Q: What does r²SCAN give for Sn 3d core electrons in L12 Pt3Sn (reference: white tin, in space group 141)?
A: The Fermi-referenced EB is 485.86 eV, the binding energy shift ΔEB is 0.96 eV, the core-level shift in the initial-state approximation is 0.49 eV and the BE shift due to core-hole screening is 0.47 eV.

Q: What does HSE give for the Al 2p3/2 core level of Mg6Al7 [R-3m]?
A: The Fermi-referenced EB is 72.55 eV.

Task: estimate the r²SCAN result for Nb 3d core electrons in SrNb4O6 [P4/mmm, tetragonal] (reference: niobium, in space group 229).
Answer: Fermi-referenced EB 204.24 eV, binding energy shift ΔEB 1.94 eV, core-level shift in the initial-state approximation 2.01 eV and BE shift due to core-hole screening -0.08 eV